Calculated properties

Sc2MgIr4Al (P4/mmm) was studied in r2SCAN, where its compression modulus equals 188 GPa. the h-ZrRuP (0001) surface (P-62m) (terminated by Ru3P2 over Zr3P and, on the other side, terminated by Zr3P over Ru3P2) was studied in r2SCAN, where its surface energy γ̄ (mean of top and bottom surfaces) equals 2.48 J/m2 and its azimuthally averaged mean surface stress (tensile > 0) equals 1.0 N/m. Within r2SCAN, SrInClBr2 (P21/m) (+1.2% biaxial strain in the (001) plane) is found to have a static relative permittivity of 10.6. Within r2SCAN, Ba3Al3N5 (P213) is found to have a shear modulus μ of 26 GPa and an elastic modulus of 71 GPa. Mg2Cd2SSe3 (P3m1) was studied in MACE-MPA-0 (machine-learned potential), where its wavenumber of the lowest-lying optical phonon at the Brillouin zone centre (negative if imaginary) equals 31.17 1/cm. Within r2SCAN, SrMgInGe2 (I-4m2) is found to have a stiffness coefficient c11 of 100 GPa, a stiffness coefficient c12 of 21.6 GPa, a stiffness coefficient c13 of 32.9 GPa, a stiffness coefficient c33 of 82.5 GPa, a stiffness coefficient c44 of 11.8 GPa and a stiffness coefficient c66 of 26.5 GPa. Within r²SCAN+rVV10, InBS3 (Cc) is found to have a heat of formation of -0.59 eV atom⁻¹. wolframite-type ScNbO4 was studied in PET-OMAD-S (machine-learned potential), where its compression modulus equals 166 GPa.